First-principles data

With GGA-PBEsol, we obtain for a neutral O interstitial defect (O_i) in BaMg3La2 (P4/mmm) (simulation box of 24 atoms) an average DOS within approximately ±0.4 eV of the Fermi level of 0.971 states/eV per atom. Calculations on Zr2IrCo (R-3m) (fixed Ti2IrCo cell) with GGA-PBEsol yield an average DOS within approximately ±0.4 eV of the Fermi level of 0.772 states/eV per atom, a polycrystalline shear modulus in the Voigt-Reuss-Hill approximation of 37.82 GPa, a modulus of elasticity (Hill average) of 109.7 GPa, a second-order elastic constant C11 of 460.6 GPa, a second-order elastic constant C12 of 328.2 GPa and a second-order elastic constant C13 of 298.5 GPa. Calculations on μ-Nb6Co7 (R-3m) (under 5 GPa) with GGA-PBEsol yield an average DOS within approximately ±0.4 eV of the Fermi level of 1.242 states/eV per atom, a spin polarisation near the Fermi level of -1.62 % and a highest spin magnetic moment among all atomic sites of 0.473 μB. With GGA-PBEsol, we obtain for MnFeNi4Cu2N2 (I4/mmm) (remark: not the ground state) an average DOS within approximately ±0.4 eV of the Fermi level of 0.888 states/eV per atom, a spin polarisation near the Fermi level of -24.21 %, a polycrystalline shear modulus in the Voigt-Reuss-Hill approximation of 67.00 GPa, a modulus of elasticity (Hill average) of 180.4 GPa, a highest Γ-point phonon frequency of the simulation cell of 727.3 cm-1 and a highest spin magnetic moment among all atomic sites of 2.405 μB. Calculations on Co5Cu2Al7 (P4/mmm) with HSE yield an average DOS within approximately ±0.4 eV of the Fermi level of 0.241 states/eV per atom. Calculations on a Ge dopant on an Al site (Ge_Al) (site 3 of 3) in SrAl12 (C2/m) (sublattice concentration 1/24) with HSE yield an average DOS within approximately ±0.4 eV of the Fermi level of 0.365 states/eV per atom. With optPBE-vdW, we obtain for Pt4Ni3Sn (I4/mmm) (spins alternating (110) planes) an average DOS within approximately ±0.4 eV of the Fermi level of 1.324 states/eV per atom and a highest spin magnetic moment among all atomic sites of 0.311 μB. With GGA-PBEsol, we obtain for SrPdAgGe2 (F222) an average DOS within approximately ±0.4 eV of the Fermi level of 0.448 states/eV per atom.